Computed values

Task: estimate the PBE result for Zn₂SSe [Cm].
Answer: cell volume 524.6 Å³, number of formula units Z 6 and volume per atom 21.86 Å³

Task: estimate the MACE-MPA-0+D3(BJ) (machine-learned potential) result for Ca₂GaNbO₆ [I4/m].
Answer: cell volume V (Z = 2) 236.0 Å³

Task: estimate the r2SCAN+rVV10 result for CoSbS [Pca21].
Answer: unit cell volume (Z = 4) 197.0 Å³

Q: What does PBE+U give for LiCoAs₂O₇ [C2]?
A: The conventional cell volume is 261.1 Å³, the number of formula units Z is 2 and the volume per atom is 11.87 Å³.

Task: estimate the r2SCAN result for ThAuIn [P6̄2m].
Answer: cell volume V (Z = 3) 221.6 Å³

Task: estimate the SevenNet-l3i5 (machine-learned potential) result for Ti₄PtGa [I422].
Answer: cell volume V (12 atoms) 204.0 Å³

Task: estimate the vdW-DF2 result for MgCd₂SSe₂ [Cmc2₁].
Answer: unit cell volume 705.2 Å³ and number of atoms in the cell 24

Task: estimate the r2SCANh result for GeSiO₄ [P3₁21].
Answer: volume of the conventional unit cell 234.2 Å³, number of atoms in the cell 18 and volume per atom 13.01 Å³